Calculated properties

| Compound | Symmetry | Theory | Remark | Result |
|---|---|---|---|---|
| orthorhombic CoNiCu$_2$ | Pmm2, No. 25 | WC | another spin order may be lower | total spin moment per formula unit 1.95 μB |
| rhombohedral NiHf(BO$_3$)$_2$ | R-3, No. 148 | r2SCAN | - | magnetic moment per formula unit 0.00 μB |